At the r²SCAN level, Hf2 Sc1 Zr1 (R3m) shows a width of hyperbolic range of 0.00 eV and a mean interband ε2 from 800 to 2500 nm of 41.
According to r²SCAN, TiMnCo (Imma) has a width of hyperbolic range of 0.00 eV and a mean interband ε2 from 800 to 2500 nm of 42.
At the r²SCAN level, Al2 Cr1 (Pnma) shows a width of hyperbolic range of 0.00 eV and a mean interband ε2 from 800 to 2500 nm of 47.
At the r²SCAN level, Ga2 Mg5 Sr1 (Immm) shows a width of hyperbolic range of 0.00 eV and a mean interband ε2 from 800 to 2500 nm of 25.
At the r²SCAN level, Au2 Ba3 Zn2 (Immm) shows a width of hyperbolic range of 0.00 eV and a mean interband ε2 from 800 to 2500 nm of 33.
At the r²SCAN level, CaMg2In9 (P4/mmm) shows a width of hyperbolic range of 0.00 eV and a mean interband ε2 from 800 to 2500 nm of 81.
At the r²SCAN level, Al5 Mg2 Rh3 (C2/c) shows a width of hyperbolic range of 0.00 eV and a mean interband ε2 from 800 to 2500 nm of 42.
At the r²SCAN level, Ge2 K1 Pt5 (Immm) shows a width of hyperbolic range of 0.00 eV and a mean interband ε2 from 800 to 2500 nm of 30.
According to r²SCAN, Al3 Ge1 La2 (Pmm2) has a width of hyperbolic range of 0.00 eV and a mean interband ε2 from 800 to 2500 nm of 20.
According to r²SCAN, Al1 Cu2 La2 (P4/mbm) has a width of hyperbolic range of 0.00 eV and a mean interband ε2 from 800 to 2500 nm of 43.
According to r²SCAN, Ag2 Au5 La5 (C2/m) has a width of hyperbolic range of 0.00 eV and a mean interband ε2 from 800 to 2500 nm of 43.
According to r²SCAN, In4 Rh1 Yb1 (Pmma) has a width of hyperbolic range of 0.00 eV and a mean interband ε2 from 800 to 2500 nm of 31.
At the r²SCAN level, Ga4 Ho1 Ni1 (Cmcm) shows a width of hyperbolic range of 0.00 eV and a mean interband ε2 from 800 to 2500 nm of 43.
According to r²SCAN, La5 Ni4 (C2/m) has a width of hyperbolic range of 0.00 eV and a mean interband ε2 from 800 to 2500 nm of 47.
At the r²SCAN level, Ga1 Mn2 N1 (C2/m) shows a width of hyperbolic range of 0.00 eV and a mean interband ε2 from 800 to 2500 nm of 44.
At the r²SCAN level, Ni1 Pt5 Sc6 (Cmmm) shows a width of hyperbolic range of 0.00 eV and a mean interband ε2 from 800 to 2500 nm of 11.